First-principles data

Formula  Space group  Functional  Result
LaAlSi  I41md  r2SCAN meta-GGA  unit-cell volume 275.8 Å³; number of formula units Z 4
hexagonal Hf4AlC2Se  P-6m2  DFT (PBEsol)  unit-cell volume 126.9 Å³; number of atoms in the cell 8
tetragonal Na2NpCl6  P42/mnm  r²SCAN+rVV10  unit-cell volume (Z = 2) 495.7 Å³; volume per atom 27.54 Å³
rhombohedral TiVN2  R-3m  r2SCAN meta-GGA  unit-cell volume (hexagonal axes, Z = 3) 111.4 Å³
Ta8Au  I4/mmm  MACE-MPA-0 (machine-learned potential)  unit-cell volume (Z = 2) 328.0 Å³; volume per atom 18.22 Å³
monoclinic Ba12Lu5Bi9O42  C2/m  DFT-LDA  unit-cell volume (136 atoms) 2055 Å³; volume per atom 15.11 Å³
zinc-blende BeSe  F-43m  DFT (PBE)  unit-cell volume 138.8 Å³; number of formula units Z 4
triclinic C15H12CdN4O4  P-1  r²SCAN+rVV10  unit-cell volume 709.9 Å³; number of formula units Z 2
Sn2Si3C3  Pm  HSE06 hybrid DFT  unit-cell volume (Z = 1) 119.8 Å³; volume per atom 14.97 Å³
cubic cobalt distannide  Fm-3m  r2SCAN meta-GGA  unit-cell volume (Z = 4) 231.5 Å³; volume per atom 19.29 Å³
monoclinic Lu4PAsBiSb  P2/m  HSE06 hybrid DFT  unit-cell volume (8 atoms) 203.5 Å³
triclinic RhHf7(P2O7)8  P1  r²SCAN0  unit-cell volume (Z = 1) 1133 Å³
orthorhombic TlCuHfSe3  Cmcm  PET-OMAD-S (machine-learned potential)  unit-cell volume (Z = 4) 544.0 Å³
hexagonal Pt2Ge  P63/mmc  PET-OMat-S (machine-learned potential)  unit-cell volume 96.05 Å³; number of atoms in the cell 6
Mn2Ir  I41/amd  r2SCAN meta-GGA  unit-cell volume (24 atoms) 330.5 Å³; volume per atom 13.77 Å³
fcc Fe  Fm-3m  r2SCAN meta-GGA  unit-cell volume (4 atoms) 48.56 Å³; volume per atom 12.14 Å³
rhombohedral Sc4RhZnGa2  R-3m  r2SCAN meta-GGA  unit-cell volume (hexagonal axes, Z = 3) 433.2 Å³
trigonal titanium disulfide  P-3m1  r2SCAN meta-GGA  unit-cell volume (3 atoms) 60.60 Å³
Rb2LaScSe4  P2/m  r²SCAN+rVV10  unit-cell volume 243.8 Å³; number of formula units Z 1; volume per atom 30.48 Å³
tetragonal CaZr2Pt3  P4/mmm  r2SCAN meta-GGA  unit-cell volume 120.4 Å³; number of atoms in the cell 6
triclinic C13H10BrN3O2  P-1  r²SCAN+rVV10  unit-cell volume (Z = 2) 587.0 Å³
Cs6K4CuAgSb4  P2/m  DFT (PBEsol)  unit-cell volume (16 atoms) 630.4 Å³
tetragonal CsScS2  I-42d  HSE06 hybrid DFT  unit-cell volume 545.6 Å³; number of formula units Z 4
monoclinic GePbSi2C3Sn  Pm  DFT (PBEsol)  unit-cell volume 126.7 Å³; number of atoms in the cell 8; volume per atom 15.84 Å³